Computed values

compound  symmetry  system  theory  remark  result
Mg3In13  P4/mmm  -  r2SCAN  -  colour CIELAB (L*) 97; colour CIELAB (a*) 0.00; colour CIELAB (b*) 1; colour CIELAB (C*) 1
Mg₂S₂SeZn  Cmc2₁, No. 36  atoms: as cut  G0W0@r2SCAN  -  calculated band gap by G0W0 4.62 eV
CdCu₂S₂SnTe₂  Fmm2, No. 42  P = 2 GPa  PBEsol  -  lowest optical phonon at the zone centre (negative if imaginary) 38.14 cm⁻¹
smithsonite (ZnCO3)  R-3c  -  HSEsol  -  elastic constant C33 169 GPa; elastic constant C44 48.0 GPa; elastic constant C66 78.4 GPa
Rb2PdI2Cl2  Pmm2  -  r2SCAN+rVV10 shifted to the HSE06 gap  -  refractive index at long wavelengths 1.87; electronic permittivity 3.49; refractive index at 589 nm 1.97; birefringence at long wavelengths 0.308; birefringence at 589 nm 0.426; onset of direct absorption at 1 per μm 2.76 eV
monoclinic CaGa₄O₇(201̄) on hexagonal BaAgP(0001)  -  -  r2SCAN+rVV10 with HSE06 band edges  -  valence offset (film less substrate) -4.18 eV; conduction offset (film less substrate) -0.43 eV
Ge₄Ni₃Pt  Pm, No. 6  point defect Cu_Ni (site 2 of 3), x_Cu = 16.7%  r2SCAN  -  density of states within about 0.4 eV of the Fermi level 0.323 states/eV per atom
Hg₃S₂Se  Cmc2₁, No. 36  valence-band holes  r2SCAN + SOC  The undoped crystal's own electrons and holes change the coefficient by 10 μV/K or more up to 10¹⁹ per cm³ at 300 K, up to 10²⁰ at 600 K and up to 10²⁰ at 900 K, and the second set's often at heavier doping and lower temperature too. Those values, of which some even have their sign reversed, hang on the gap, and on giving electrons and holes the same relaxation time. r2SCAN can close a real gap. HSE06 gives these bands a gap of 0.23 eV  Seebeck coefficient at 300 K (doping 1e+18 per cm³) -50 μV/K; Seebeck coefficient at 300 K (doping 1e+19 per cm³) 70 μV/K; Seebeck coefficient at 300 K (doping 1e+20 per cm³) 154 μV/K; Seebeck coefficient at 300 K (doping 1e+21 per cm³) 52 μV/K
K₃O₆PaPb₂  P3̄m1, No. 164  -  r2SCAN shifted to the HSE06 gap  -  onset of direct absorption at 1 per μm 4.02 eV; calculated onset above band gap 0.27 eV; onset of direct absorption at 10 per μm 4.03 eV; direct absorption at 589 nm 0.00 per μm; efficiency of an ideal solar cell 0.5 μm thick by direct absorption 0.0 %
Ca2LuRuO6  P21/c  -  r2SCAN and HSE06  -  highest polar longitudinal frequency 745 cm-1
Co₄HfRh  F4̄3m, No. 216  -  r2SCAN + SOC  -  orbital moments (spins along a, Hf) -0.021 μB; orbital moments (spins along a, Co) 0.080 μB; orbital moments (spins along a, Rh) 0.051 μB
C₂MgSbSc₄  P6̄m2, No. 187  -  r2SCAN  -  interband ε2 (0.5 eV) 48; interband ε2 (0.75 eV) 66; interband ε2 (1 eV) 38; interband ε2 (1.25 eV) 16; interband ε2 (1.5 eV) 11; interband ε2 (2 eV) 11